compound & space group & system & functional & remark & result \\
\hline
diamond (C) & - & C self-interstitial ($\mathrm{C_{i}}$) & hybrid DFT (HSE06) & another spin is within 0.1 eV & spin magnetic moment in the 0 charge state 0 Bohr magnetons \\
4H-SiC & P63mc & As on Si's site next to vanadium (V, which isn't a vacancy) on Si's site & hybrid DFT (HSE06) & - & spin magnetic moment in the +2 charge state 0 Bohr magnetons; spin magnetic moment in the +1 charge state 1 Bohr magnetons; spin magnetic moment in the 0 charge state 2 Bohr magnetons \\